Calculated properties

When CuBeGaSe3 (C2221, #20) is calculated with DFT-r2SCAN, the volume of the unit cell (Z = 4) is 485.0 Å³. We ran DFT-r2SCAN on Fe3Co4Ga (P-4m2, #115) and found that its volume of the unit cell (Z = 1) is 92.32 Å³. When C15 HfV2 (Fd-3m) is calculated with SevenNet-l3i5 (machine-learned potential), the volume of the unit cell (Z = 8) is 391.5 Å³ and the volume per atom is 16.31 Å³. When Cs18O5Te3 (P21/m) is calculated with DFT-r2SCAN, the volume of the unit cell (52 atoms) is 2723 Å³.